{"compound": "orthorhombic Pt₃Zr₃GeSi₂", "space_group": "Imm2", "method": "DFT-r2SCAN", "remark": "doubtful", "electron effective mass m* [m₀]": 1.13}